Calculated properties

With r2SCAN+U, we obtain for a Cu₃Ge₂Nb₂O₁₂(3 1 2̄) slab in C2/m (remark: may be polar) a specific surface energy of 1.2 J m-2.
Calculations on an Ag₈Ni(1 1 0) slab in I4/mmm (d_slab = 12.0 Å) with GGA-PBEsol yield a specific surface energy of 1.1 J m-2.
With r2SCAN meta-GGA, we obtain for the (010) surface of Ti2BO in Cmcm a specific surface energy of 1.0 J m-2.
Calculations on an Al₃MnCa₂(101̄0) slab in P6₃/mmc with r2SCAN meta-GGA yield a specific surface energy of 0.9 J m-2.
Experimentally, Si3N4 (phase not stated) has a mean surface energy of 1.8 J/m² (powder, clean, not oxidised). With r2SCAN meta-GGA, we obtain for a β-silicon nitride(112̄0) slab in P6₃/m (top layer half a plane of N, then Si) a specific surface energy of 2.2 J m-2.
With PET-OMAD-S (machine-learned potential), we obtain for an antiperovskite Sr₃GeO(1 0 0) slab in Pnma (d_slab = 7.1 Å) a specific surface energy of 0.5 J m-2.
With r2SCAN meta-GGA, we obtain for a Be₄SiN₄(0 1 0) slab in Pmm2 a specific surface energy of 1.4 J m-2.
Calculations on the (0 0 1) facet of iron diantimonide (FeSb₂) in Pnnm (d_slab = 6.2 Å) with CHGNet 0.3.0 (machine-learned potential) yield a specific surface energy of 0.5 J m-2.
With r2SCAN meta-GGA, we obtain for a CdAg₂SiSe₃S(2 3 0) slab in Pmn2₁ a specific surface energy of 0.3 J m-2.
With GGA-PBEsol, we obtain for a HgMnTe₂(112̄0) slab in R3̄m (d_slab = 7.6 Å) a specific surface energy of 0.5 J m-2.
With r2SCAN meta-GGA, we obtain for a Heusler VFe₂Si(2 1 1) slab a specific surface energy of 2.7 J m-2.
With DFT-LDA, we obtain for a Sn₃Ga₅In₇Zr₅(0 1 0) slab in F222 a specific surface energy of 1.2 J m-2.